DFT results

At the r2SCAN level, K5HF4 in R-3m shows a unit cell volume (hexagonal axes) of 580.4 Å³, a number of atoms in the cell of 30 and a volume per atom of 19.35 Å³.
According to HSE06, Ag2Mg2Ca in I4/mmm has a volume of the unit cell (10 atoms) of 238.8 Å³ and a volume per atom of 23.88 Å³.